Calculated properties

In4Al4NAs7 [R3m], at 2 GPa by GGA-PBEsol → volume 23.0 Å³ per atom
orthorhombic oxygen difluoride [Pnma] by r²SCAN+rVV10 → electron mass (along a) 1.6 m_e, electron mass (along c) 2.4 m_e, electron mass (along b) 4.2 m_e
Ba4CaMg3 [Pmmm] by r²SCAN → elastic constant (C44) 2.5 GPa, elastic constant (C55) 15.7 GPa, elastic constant (C66) 15.4 GPa
cubic Tl2CdVF6 [Fm-3m] by HSE → calculated band gap 1.53 eV